- Ce3 Np1 O8 (space group R-3m): r2SCAN+U magnetization 0.22 T
- In2 Sc3 Y3 (space group Pmmm): r²SCAN plasma energy ħω_p 2.41 eV, Fermi velocity v$_F$ (rms) 2.69 ×10⁵ m/s, resistivity–mean free path product (ρλ) 26.1 ×10⁻¹⁶ Ω m², plasma frequency along the direction where it is lowest 2.26 eV, ω$_p$,max 2.50 eV, ρ × λ (best axis) 24.5 ×10⁻¹⁶ Ω m²
- Ca2 La1 S3 (space group Immm): r²SCAN second-order elastic constant C$_{11}$ 119 GPa, second-order elastic constant C$_{12}$ 24.6 GPa, second-order elastic constant C$_{13}$ 59.5 GPa, second-order elastic constant C$_{22}$ 161 GPa, second-order elastic constant C$_{23}$ 23.4 GPa, second-order elastic constant C$_{33}$ 120 GPa
- K2NiF4-type strontium orthotitanate: r²SCAN vibrational Helmholtz free energy at 50 K 56 meV atom⁻¹, vibrational Helmholtz free energy at 100 K 54 meV atom⁻¹, vibrational Helmholtz free energy at 200 K 43 meV atom⁻¹, vibrational Helmholtz free energy at 298 K 23 meV atom⁻¹, vibrational Helmholtz free energy at 600 K -75 meV atom⁻¹, vibrational Helmholtz free energy at 1000 K -262 meV atom⁻¹